{"compound": "orthorhombic Y4SbS2", "space_group": "No. 63", "method": "r²SCAN", "color coordinate L*": 70, "redness (a*)": 1, "CIELAB b*": 11, "CIELAB chroma C*": 11}
{"compound": "orthorhombic ScTiSi2", "space_group": "No. 38", "method": "r²SCAN", "color coordinate L*": 74, "redness (a*)": -2, "CIELAB b*": 2, "CIELAB chroma C*": 3}
{"compound": "monoclinic Sr3Mg2Cu4", "space_group": "No. 12", "method": "r²SCAN", "color coordinate L*": 87, "redness (a*)": -2, "CIELAB b*": 8, "CIELAB chroma C*": 8}
{"compound": "hexagonal Ba10Ge7O3", "space_group": "No. 187", "method": "r²SCAN", "color coordinate L*": 64, "redness (a*)": -5, "CIELAB b*": -2, "CIELAB chroma C*": 6}
{"compound": "tetragonal La2Rh4ZnP3", "space_group": "No. 115", "method": "r²SCAN", "color coordinate L*": 74, "redness (a*)": 3, "CIELAB b*": 2, "CIELAB chroma C*": 3}
{"compound": "tetragonal Ba2Zn4GaSn3", "space_group": "No. 115", "method": "r²SCAN", "color coordinate L*": 78, "redness (a*)": -1, "CIELAB b*": -4, "CIELAB chroma C*": 4}
{"compound": "LaAuGa", "space_group": "P-6m2", "method": "r²SCAN", "color coordinate L*": 76, "redness (a*)": -1, "CIELAB b*": 2, "CIELAB chroma C*": 2}
{"compound": "tetragonal Fe6IrSi", "space_group": "No. 123", "method": "r²SCAN", "color coordinate L*": 81, "redness (a*)": 1, "CIELAB b*": 4, "CIELAB chroma C*": 5}
{"compound": "tetragonal SrY2Au2", "space_group": "No. 127", "method": "r²SCAN", "color coordinate L*": 81, "redness (a*)": -1, "CIELAB b*": 7, "CIELAB chroma C*": 7}
{"compound": "rhombohedral BaAl2Sb2", "space_group": "No. 166", "method": "r²SCAN+rVV10", "color coordinate L*": 71, "redness (a*)": -1, "CIELAB b*": -4, "CIELAB chroma C*": 4}
{"compound": "orthorhombic CoSnS", "space_group": "No. 31", "method": "r²SCAN", "color coordinate L*": 77, "redness (a*)": -4, "CIELAB b*": 5, "CIELAB chroma C*": 7}
{"compound": "rhombohedral MgIn6Ga8", "space_group": "No. 148", "method": "r²SCAN", "color coordinate L*": 94, "redness (a*)": 0.00, "CIELAB b*": 0.00, "CIELAB chroma C*": 1}
{"compound": "tetragonal ScRhIn2", "space_group": "No. 139", "method": "r²SCAN", "color coordinate L*": 83, "redness (a*)": 2, "CIELAB b*": 4, "CIELAB chroma C*": 5}
{"compound": "Sr2PdGaN", "space_group": "P21/m", "method": "r²SCAN", "color coordinate L*": 65, "redness (a*)": 9, "CIELAB b*": 5, "CIELAB chroma C*": 10}
{"compound": "tetragonal Y2CuAl", "space_group": "No. 123", "method": "r²SCAN", "color coordinate L*": 78, "redness (a*)": 0.00, "CIELAB b*": 2, "CIELAB chroma C*": 2}
{"compound": "La2Ga3Si", "space_group": "Pmm2", "method": "r²SCAN", "color coordinate L*": 73, "redness (a*)": 6, "CIELAB b*": 3, "CIELAB chroma C*": 7}
{"compound": "orthorhombic Mg2Ag3Zn", "space_group": "No. 65", "method": "r²SCAN", "color coordinate L*": 81, "redness (a*)": 3, "CIELAB b*": -12, "CIELAB chroma C*": 13}
{"compound": "hexagonal ZrTiAs2", "space_group": "No. 187", "method": "r²SCAN", "color coordinate L*": 73, "redness (a*)": 2, "CIELAB b*": 3, "CIELAB chroma C*": 3}
{"compound": "cubic Ba4GaNb3O12", "space_group": "No. 229", "method": "r²SCAN", "color coordinate L*": 37, "redness (a*)": -4, "CIELAB b*": -10, "CIELAB chroma C*": 11}
{"compound": "monoclinic Mg4RhAu", "space_group": "No. 12", "method": "r²SCAN", "color coordinate L*": 80, "redness (a*)": 0.00, "CIELAB b*": -1, "CIELAB chroma C*": 1}
{"compound": "orthorhombic RhZnGa", "space_group": "No. 47", "method": "r²SCAN", "color coordinate L*": 76, "redness (a*)": 4, "CIELAB b*": 22, "CIELAB chroma C*": 22}
{"compound": "orthorhombic CaAu3Bi", "space_group": "No. 63", "method": "r²SCAN", "color coordinate L*": 82, "redness (a*)": 0.00, "CIELAB b*": 3, "CIELAB chroma C*": 3}
{"compound": "tetragonal V2CrMn", "space_group": "No. 123", "method": "r²SCAN", "color coordinate L*": 77, "redness (a*)": 1, "CIELAB b*": -4, "CIELAB chroma C*": 4}
{"compound": "BiSb2", "space_group": "P-3m1", "method": "r²SCAN+rVV10", "color coordinate L*": 90, "redness (a*)": -3, "CIELAB b*": -2, "CIELAB chroma C*": 4}
{"compound": "tetragonal NiRh4ZnAl2", "space_group": "No. 123", "method": "r²SCAN", "color coordinate L*": 81, "redness (a*)": 0.00, "CIELAB b*": 3, "CIELAB chroma C*": 3}
{"compound": "monoclinic La6Sb3AsS2", "space_group": "No. 12", "method": "r²SCAN+rVV10", "color coordinate L*": 63, "redness (a*)": -1, "CIELAB b*": -3, "CIELAB chroma C*": 3}
{"compound": "tetragonal V4Ru5Si", "space_group": "No. 123", "method": "r²SCAN", "color coordinate L*": 81, "redness (a*)": 1, "CIELAB b*": -3, "CIELAB chroma C*": 3}
{"compound": "tetragonal Ca3Zn2Ga", "space_group": "No. 123", "method": "r²SCAN", "color coordinate L*": 79, "redness (a*)": 1, "CIELAB b*": -3, "CIELAB chroma C*": 3}
{"compound": "BaPd5P3", "space_group": "Cmcm", "method": "r²SCAN", "color coordinate L*": 77, "redness (a*)": -1, "CIELAB b*": 8, "CIELAB chroma C*": 8}
{"compound": "tetragonal Ta3WMo2", "space_group": "No. 123", "method": "r²SCAN", "color coordinate L*": 76, "redness (a*)": 3, "CIELAB b*": 1, "CIELAB chroma C*": 4}
{"compound": "ZrAgIn", "space_group": "P63/mmc", "method": "r²SCAN", "color coordinate L*": 76, "redness (a*)": 3, "CIELAB b*": 3, "CIELAB chroma C*": 5}
{"compound": "monoclinic La2RuGa2", "space_group": "No. 12", "method": "r²SCAN", "color coordinate L*": 79, "redness (a*)": -2, "CIELAB b*": 1, "CIELAB chroma C*": 2}